When monoclinic Pb3SnTe4 (No. 12) (+0.5% (001) biaxial strain) is calculated with MS2 (remark: doubtful), the mh* (harmonic average over directions) is 0.093 mₑ.

We ran r²SCAN+D3(BJ)-ATM on orthorhombic La2YC3O9F3 (No. 38) (remark: doubtful) and found that its mh* (harmonic average over directions) is 2.488 mₑ.

We ran r2SCAN on monoclinic HfZrMo4O16 (No. 5) (external pressure of 10 GPa) and found that its mh* (harmonic average over directions) is 1.875 mₑ.

We ran MS1 on orthorhombic Na2FeC5N6H4O3 (No. 58) (-1% (001) biaxial strain) (remark: doubtful) and found that its mh* (harmonic average over directions) is 5.589 mₑ.

When rhombohedral Ba2SrB2O6 (No. 166) is calculated with r2SCAN (remark: doubtful), the mh* (harmonic average over directions) is 1.771 mₑ.

When trigonal GaBNP (No. 156) (-1.2% (0001) biaxial strain) is calculated with optB88-vdW, the mh* (harmonic average over directions) is 0.406 mₑ.

We ran r2SCAN on orthorhombic Y3GaO6 (No. 36) (+1% (001) biaxial strain) (remark: doubtful) and found that its mh* (harmonic average over directions) is 1.800 mₑ.

We ran PBEsol on Fr3CsBr4Cl4 (Amm2) (remark: doubtful) and found that its mh* (harmonic average over directions) is 2.202 mₑ.

We ran mBJ on orthorhombic Cd8SeTe7 (No. 25) and found that its mh* (harmonic average over directions) is 0.313 mₑ and its median ħω of optical transitions is 5.023 eV.

When InAlBP3 (Cm) is calculated with rMGGAC, the mh* (harmonic average over directions) is 0.343 mₑ.

We ran r2SCAN on monoclinic PbZnSeTe (No. 9) (remark: doubtful: this method may have relaxed the cell to another structure than the given one) and found that its mh* (harmonic average over directions) is 0.492 mₑ, its VRH shear modulus G is 10.73 GPa and its Young's modulus (Voigt–Reuss–Hill average) is 28.79 GPa.

When K3La3S3TeSe2 (Cm) is calculated with r2SCAN, the mh* (harmonic average over directions) is 0.831 mₑ, the highest Gamma-point phonon wavenumber of the calculated cell is 222.4 cm^-1 and the E_mix (ref. KLaSSe and KLaSTe, both R3m) is 4.202 meV per atom.

We ran r2SCAN on rhombohedral LiLuS2 (No. 166) (-4.5% (0001) biaxial strain) and found that its mh* (harmonic average over directions) is 0.522 mₑ, its E(ε) − E(0) is 40.63 meV per atom and its direction-averaged in-plane stress σip (positive for tension) is -7.980 GPa.

We ran GAM on tetragonal AgAuInBS4 (No. 82) and found that its mh* (harmonic average over directions) is 0.965 mₑ.

We ran rSCAN on PtS (P42/mmc) (+0.75% biaxial strain in the (001) plane) (remark: doubtful) and found that its mh* (harmonic average over directions) is 0.462 mₑ.

We ran PBEsol on monoclinic NaLi3Be2Te4 (No. 8) and found that its mh* (harmonic average over directions) is 0.440 mₑ, its VRH shear modulus G is 11.94 GPa, its Young's modulus (Voigt–Reuss–Hill average) is 31.33 GPa, its highest Gamma-point phonon wavenumber of the calculated cell is 446.6 cm^-1, its Poisson's ratio from the Hill-averaged bulk and shear moduli is 0.312 and its polycrystalline longitudinal elastic wave velocity vl is 3.206 km s⁻¹.